Calculated properties

Calculations on a F-for-O substitution (FO) in triclinic Ag2Mo2O7 (2i site, fractional coordinates 0.17, 0.05, 0.67, in equilibrium with the competing phases the host would decompose into) with r2SCAN with HSE06 band edges (remark: further charges may be stable) yield a formation energy at the VBM for charge state +1 of -1.15 eV, a formation energy at the VBM for charge state 0 of 0.95 eV and a formation energy at the VBM for charge state -1 of 4.09 eV. With r2SCAN with HSE06 band edges, we obtain for a Ga-for-Ti substitution (GaTi) in monoclinic BaF10Ti2 in C2/c (at the chemical potential limit most favorable to the defect) (remark: further charges may be stable) a formation energy at the VBM for charge state +1 of 0.14 eV, a formation energy at the VBM for charge state 0 of 1.98 eV and a formation energy at the VBM for charge state -1 of 4.14 eV. Calculations on a H interstitial (H_i) in rhombohedral CaO6Y2Zr in R3 (at the chemical potential limit most favorable to the defect) with r2SCAN with HSE06 band edges yield a formation energy at the VBM for charge state +1 of -2.05 eV and a formation energy at the VBM for charge state -1 of 5.82 eV. With r2SCAN with HSE06 band edges, we obtain for Sm on Mg's site in Mg3Nb2O8 in Cmce (site 8e at 0.25 0.13 0.25, in the growth that favours it most) (remark: further charges may be stable) a formation energy at the VBM for charge state +1 of -1.77 eV and a formation energy at the VBM for charge state 0 of 3.04 eV. With r2SCAN+rVV10 with HSE06 band edges, we obtain for O on As's site in AgGa2AsSe2 in I-4m2 (in the growth that favours it most) a formation energy at the VBM for charge state +1 of 1.62 eV, a formation energy at the VBM for charge state 0 of 2.51 eV and a formation energy at the VBM for charge state -1 of 2.79 eV. With r2SCAN+rVV10 with HSE06 band edges, we obtain for a vacancy on the S sublattice (VS) in monoclinic S3Sb2 in C2/m (4i, frac. coords. 0.43 0 0.66, growth conditions minimizing the defect's E_form) a formation energy at the VBM for charge state +2 of -0.83 eV. Calculations on a F-for-O substitution (FO) in monoclinic O9Pb3Ti2Zr in Cm (Wyckoff 2a (0.12, 0, 0.66), at the chemical potential limit that most favors the defect) with r2SCAN with HSE06 band edges (remark: further charges may be stable) yield a formation energy at the VBM for charge state +1 of -1.83 eV. With r2SCAN with HSE06 band edges, we obtain for a vacancy on the As sublattice (VAs) in tetragonal As2Zn in P43212 (Wyckoff position 8b at (0.0, 0.98, 0.87), most favourable chemical potential limit for the defect) a formation energy at the VBM for charge state +1 of 1.62 eV, a formation energy at the VBM for charge state 0 of 2.10 eV and a formation energy at the VBM for charge state -1 of 3.06 eV. Calculations on a vacancy on the Be sublattice (VBe) in cubic BeCd3Te4 in P-43m (at the chemical potential limit most favorable to the defect) with r2SCAN+rVV10 with HSE06 band edges (remark: further charges may be stable) yield a formation energy at the VBM for charge state +4 of 2.49 eV, a formation energy at the VBM for charge state +3 of 1.86 eV, a formation energy at the VBM for charge state +2 of 1.65 eV, a formation energy at the VBM for charge state +1 of 2.06 eV, a formation energy at the VBM for charge state 0 of 1.87 eV and a formation energy at the VBM for charge state -1 of 1.92 eV. Calculations on an Al-for-Sn substitution (AlSn) in stannite CdCu2Se4Sn (at the chemical potential limit most favorable to the defect) with r2SCAN with HSE06 band edges yield a formation energy at the VBM for charge state 0 of 0.68 eV and a formation energy at the VBM for charge state -1 of 0.71 eV. With r2SCAN with HSE06 band edges, we obtain for antisite Al on the In sublattice (AlIn) in cubic Al3InP4 in P-43m (at the chemical potential limit most favorable to the defect) a formation energy at the VBM for charge state 0 of -0.06 eV. Calculations on a Li-for-Zn substitution (LiZn) in chalcopyrite GeP2Zn in I-42d (at the chemical potential limit most favorable to the defect) with r2SCAN with HSE06 band edges yield a formation energy at the VBM for charge state 0 of 1.23 eV and a formation energy at the VBM for charge state -1 of 1.26 eV.